formula & symmetry & theory & remark & result \\
\hline
Y3HgS & Pnma & DFT-r2SCAN & - & magnetic moment 0.00 μB per formula unit \\
Cu4KAsSe & R3m, no. 160 & DFT (LDA) & - & total spin moment 0.00 μB per formula unit \\
Os2ZnO6 & P42/mnm, no. 136 & DFT-r2SCAN & - & total magnetic moment 0.00 μB per formula unit \\
CuAu2Ti & P4/mmm, no. 123 & BEEF-vdW & another spin order may be lower & net moment 0.75 μB/formula unit \\
Ni2Pt2Co3Fe3 & Pm, no. 6 & mBEEF & another spin order may be lower & total magnetic moment 16.71 μB/formula unit \\
LiTh2S3 & P-3m1 & DFT-r2SCAN & - & total magnetic moment per formula unit 0.00 μB \\
Zn2Pu & P6/mmm, no. 191 & DFT-r2SCAN & another spin order may be lower & magnetic moment per formula unit 5.52 μB \\
Hf2P3S & P4/nmm, no. 129 & r2SCAN+rVV10 & - & net moment per formula unit 0.00 μB \\
TaTi2Hf3N6 & P-6m2, no. 187 & DFT-r2SCAN & - & net moment 0.00 μB/formula unit \\
PSBr & Pbcm, no. 57 & r2SCAN+D4 & - & total magnetic moment 0.00 μB per formula unit \\
Co2CaTlBr8 & P-1, no. 2 & r2SCAN+U+rVV10 & - & magnetic moment 0.00 μB/formula unit \\
BeCaGe & P4/nmm, no. 129 & DFT-r2SCAN & - & net moment per formula unit 0.00 μB \\
Mn2GaSi & P4/mmm & LDA+SOC & other calculations of this phase find no net moment & total spin moment 3.69 μB per formula unit \\
Lu2Se3 & P21/m, no. 11 & DFT-PBEsol & - & net magnetic moment 0.00 μB per formula unit \\
Pt3Ge2 & Pnma, no. 62 & DFT-r2SCAN & - & total spin moment 0.00 μB per formula unit \\
CsBaLa3Sb2Se3 & R3m & DFT-HSE06 & - & magnetic moment 0.00 μB/formula unit \\
Zn6Pd5Mn & Immm, no. 71 & DFT-r2SCAN & - & total magnetic moment per formula unit 3.76 μB \\
ZnSiF6 & R-3, no. 148 & DFT-PBE & - & net magnetic moment 0.00 μB per formula unit \\
Cr4AlCuS8 & F-43m, no. 216 & PBE0 & other calculations of this phase find no net moment & total magnetic moment 12.00 μB/formula unit \\
MnFe2B4 & Immm & DFT-PBEsol & other calculations of this phase find no net moment & total spin moment per formula unit 3.78 μB \\
CoPt2S4 & Fd-3m & DFT-r2SCAN & - & total magnetic moment per formula unit 0.00 μB \\
ZnHgTiZr & F-43m, no. 216 & DFT-r2SCAN & - & magnetic moment per formula unit 0.00 μB \\
Cu2Pb3SrO6 & C2, no. 5 & HSE12 & doubtful & net moment per formula unit 0.00 μB \\
NiAuO2 & P63/mmc, no. 194 & HSE12s & - & magnetic moment 1.53 μB per formula unit \\